compound & symmetry & functional & result \\
\hline
monoclinic GeC$_{2}$O$_{4}$ & C2/c, #15 & r²SCAN+rVV10 & volume of the conventional unit cell (Z = 4) 352.4 Å³; volume per atom 12.59 Å³ \\
trigonal Rb$_{2}$YScS$_{4}$ & P$\bar{3}$m1, #164 & PBEsol & unit cell volume 199.4 Å³; number of formula units Z 1 \\